First-principles data

PBE+D3(BJ) gives TlInTe3 in R3m a unit cell volume (hexagonal axes) of 453.0 Å³ and a number of formula units Z of 3.
PBE+U predicts that weberite Na2NiCrF7 has a unit cell volume (44 atoms) of 570.2 Å³ and a volume per atom of 12.96 Å³.
DFT-PBE gives HfRu2N3 in P-3m1 a volume of the conventional unit cell (6 atoms) of 61.94 Å³.
r²SCAN+rVV10 predicts that LiBe2GaSe4 in I-42m has a unit cell volume of 313.4 Å³ and a number of atoms in the cell of 16.
DFT (r2SCAN) gives BaTiO3 in Amm2 a unit cell volume of 129.8 Å³ and a number of atoms in the cell of 10.
PET-OMat-S (machine-learned potential) gives VRuCoGa in P4mm a unit cell volume (4 atoms) of 51.64 Å³.
DFT (LDA) gives ordered NbAs0.25P0.75 in C2 a unit-cell volume of 251.8 Å³, a number of atoms in the cell of 16 and a volume per atom of 15.74 Å³.
PBE+D3 gives NaBiS2 in I41/amd a unit cell volume of 379.0 Å³ and a number of atoms in the cell of 16.
DFT (r2SCAN) predicts that NbAu6Ni in P4/mmm has a cell volume of 134.3 Å³ and a number of atoms in the cell of 8.
DFT-PBEsol gives CSi11 in P3m1 a volume of the unit cell of 221.0 Å³ and a number of atoms in the cell of 12.
DFT (r2SCAN) gives Pt5AgSi in P4/mmm a cell volume V of 109.4 Å³ and a number of atoms in the cell of 7.
r²SCAN+rVV10 predicts that TmNiI in P-3m1 has a unit cell volume (6 atoms) of 153.8 Å³ and a volume per atom of 25.63 Å³.
hybrid DFT (HSE06) gives HgMg4SSe4 in R3m a unit cell volume (hexagonal axes, 30 atoms) of 786.9 Å³.
hybrid DFT (HSE06) predicts that Nb6Cu7 in R-3m has a unit cell volume (hexagonal axes) of 568.9 Å³ and a number of formula units Z of 3.
DFT-PBEsol predicts that In4PAsBiSb in Pm has a conventional cell volume (Z = 1) of 250.2 Å³.
PET-OMat-S (machine-learned potential) gives Ti2Co3Sn2 in R3m a cell volume (hexagonal axes) of 322.4 Å³ and a number of atoms in the cell of 21.
DFT-PBEsol gives Ba4HfSn3O12 in R-3m a volume of the conventional unit cell (hexagonal axes, Z = 3) of 899.6 Å³ and a volume per atom of 14.99 Å³.
DFT (LDA) gives CaInSCl in R3m a unit-cell volume (hexagonal axes) of 306.7 Å³, a number of formula units Z of 3 and a volume per atom of 25.56 Å³.
PET-MAD-S 1.6 (machine-learned potential) gives GaAlP2 in P3m1 a unit-cell volume of 81.73 Å³ and a number of formula units Z of 1.
r²SCAN+rVV10 predicts that BaBiAlSe4 in P21/m has a unit-cell volume (Z = 2) of 402.8 Å³ and a volume per atom of 28.77 Å³.
HSE06+D3 predicts that HgAu2GeTe2Se2 in C2 has a cell volume V (Z = 2) of 419.4 Å³.
PET-OMAD-S (machine-learned potential) gives Pt4AgPdPb2 in I4/mmm a cell volume V of 272.6 Å³ and a number of atoms in the cell of 16.
r²SCAN+rVV10 gives BiHf7Si7BO32 in P-42m a conventional cell volume (48 atoms) of 509.3 Å³.
DFT (r2SCAN) predicts that Ag2HgGeSe4 in Pmn21 has a volume of the unit cell (Z = 2) of 425.0 Å³.
DFT (r2SCAN) gives InGaAs2 in Cm a unit cell volume of 611.0 Å³ and a number of atoms in the cell of 24.
MACE-MPA-0 (machine-learned potential) predicts that Ba2TiCuN in P4/mmm has a conventional cell volume (Z = 1) of 138.5 Å³ and a volume per atom of 27.71 Å³.
DFT-PBEsol predicts that Fe7Pd in Im-3m has a volume of the unit cell (16 atoms) of 188.9 Å³ and a volume per atom of 11.81 Å³.
WC gives rock-salt YSb in Fm-3m a unit cell volume of 229.2 Å³, a number of formula units Z of 4 and a volume per atom of 28.66 Å³.
DFT (r2SCAN) gives CaTaO2N in Pmc21 a unit-cell volume of 245.4 Å³ and a number of formula units Z of 4.
DFT-PBE gives RuIr in P4/mmm a volume of the conventional unit cell (Z = 1) of 28.15 Å³.
DFT (r2SCAN) gives Cu2GeTe3 in Fdd2 a cell volume V of 2576 Å³ and a number of formula units Z of 16.
DFT-PBE predicts that Ga6PNAs3Sb in Cm has a unit cell volume (Z = 2) of 523.2 Å³ and a volume per atom of 21.80 Å³.